| Crystal | Symmetry | Case | Theory | Remark | Result |
|---|---|---|---|---|---|
| Ba3SrBi3 | R3c, #161 | - | r2SCAN+rVV10 | - | theoretical E_gap 0.00 eV |
| K2(OH)Br | P2_1/m, #11 | point defect Vac_O | DD-RSH-CAM | further charges may be stable | (2+/0) thermodynamic transition level above the valence band edge 3.51 eV; (2+/0) thermodynamic transition level below the conduction band edge 4.21 eV |
| Ca2Co3As4 | P-4m2, #115 | - | r2SCAN+SOC | - | magnetization due to electron spin 0.19 T |
| Cd2Hg2SeTe2S | Cm, #8 | - | Stillinger-Weber (force field) | - | mean atomic volume 29.9 A^3/atom |
| Sr2SbI | R-3m, #166 | - | LDA | - | E_form -1.52 eV/atom |
| SrCa3Ga2 | Pmc2_1, #26 | - | r2SCAN | - | shortest Ca–Ga distance 3.05 Å; shortest Sr–Ga distance 3.32 Å |
| TbZn(110) contact to SnS(100) | - | - | r2SCAN+rVV10 with HSE06 band edges | this method failed a lab check: a barrier's change between two metals on one substrate; 4f levels left out | p-type Schottky barrier height 1.00 eV |
| TiMnAs | P-62m, #189 | - | r2SCAN | - | Ti 3d projected DOS at the Fermi level (states/eV per Ti atom) 0.77; Mn 3d projected DOS at the Fermi level (states/eV per Mn atom) 0.60; As 4s projected DOS at the Fermi level (states/eV per As atom) 0.006; As 4p projected DOS at the Fermi level (states/eV per As atom) 0.058 |
| Bi2NiO6 | P42/mnm | - | spin-polarised G0W0 from HSE06 | - | onset of empty d states above EC in HSE06-based G0W0 4.81 eV |
| SnSbTe3 | R3m, #160 | - | r2SCAN+rVV10 | - | net spin moment 0.00 Bohr magnetons per atom |
| CuAuSn | I4/mmm, #139 | +1% (001) biaxial strain | PBEsol | - | mean atomic volume 17.9 A^3/atom |
| Na3As | P6_3/mmc, #194 | - | r2SCAN+SOC | The undoped crystal's own electrons and holes change the coefficient by 10 μV/K or more up to 10¹⁸ per cm³ at 600 K and up to 10¹⁹ at 900 K, and the second set's often at heavier doping and lower temperature too. Those values, of which some even have their sign reversed, hang on the gap, and on giving electrons and holes the same relaxation time. r2SCAN usually makes a gap too narrow. HSE06 gives these bands a gap of 0.66 eV | Seebeck coefficient Sa of the undoped material at 600 K -412 μV/K; Seebeck coefficient Sa of the undoped material at 900 K -263 μV/K; undoped c-axis Seebeck coefficient at 600 K -504 μV/K; undoped c-axis Seebeck coefficient at 900 K -340 μV/K |
| Tb3Ru4Si12 | Cmce, #64 | - | r2SCAN | - | ρ × λ (worst axis) 53.3 ×10⁻¹⁶ Ω m² |
| Na2GaCrF8 | Cmmm, #65 | - | HSE06 | - | theoretical E_gap 5.22 eV |
| (H3O)In(HPO3)2 | P63mc | - | r2SCAN+rVV10 shifted to the HSE06 gap | - | n(E ⊥ c) at 589 nm 1.63; c-axis refractive index at 589 nm 1.59 |
| BaAgSeF | P4/nmm, #129 | - | r2SCAN+SOC | - | relaxation-time-normalized electrical conductivity of the undoped crystal at 900 K 0.00017 ×10¹⁸ per Ω m s |
| TiNi9In2 | P4/mmm, #123 | - | r2SCAN | - | magnetic moment on the titanium atom -0.12 Bohr magnetons |
| Sr2PdAgN | P4/mmm, #123 | - | PET-OMAD-S (machine-learned potential) | without LO-TO splitting | top zone-centre optical mode 653 1/cm |
| NiIrCuGa | Pmmm, #47 | - | r2SCAN | - | interband imaginary permittivity ε″ at 3 eV 11; interband imaginary permittivity ε″ at 5 eV 6.9 |
| BaRhTaO6 | P312 | - | r2SCAN | - | effective mass of electrons in the (001) plane 6.6 mₑ |
| V4CrRu | Cmmm, #65 | - | r2SCAN | metallic, and in good metals electrons carry most of the heat | Pugh's ratio B/G 2.18; longitudinal speed of sound 7.07 km s⁻¹; S-wave velocity VS 3.77 km s⁻¹; average sound velocity 4.21 km s⁻¹; ΘD 535 K; minimum lattice thermal conductivity κ_min 1.5 W/(m·K) |
| Ba3Pt3Zn8 | Immm, #71 | - | r2SCAN | - | plasma frequency 3.54 eV; rms band velocity at the Fermi level 4.65 ×10⁵ m/s; ρ0λ product 20.0 ×10⁻¹⁶ Ω m²; ωp,min 2.63 eV; ħω_p (max) 4.29 eV; electrical resistivity times electron mean free path (ρ·λ) for transport along the best axis 15.4 ×10⁻¹⁶ Ω m² |
| FeRh9Pt2 | P4/mmm, #123 | - | r2SCAN | metallic, and in good metals electrons carry most of the heat | Pugh's ratio B/G 1.99; longitudinal speed of sound 5.70 km s⁻¹; S-wave velocity VS 3.13 km s⁻¹; average sound velocity 3.49 km s⁻¹; ΘD 432 K; minimum lattice thermal conductivity κ_min 1.2 W/(m·K) |
| Y2P4O13 | C222_1, #20 | - | r2SCAN | - | high-frequency dielectric constant 2.62; ionic dielectric constant 3.99; refr. index 1.62; refractive index anisotropy (Δn) 0.051; below-bandgap Fresnel reflectance 0.056; electronic polarisability 22.0 Å³ per formula unit |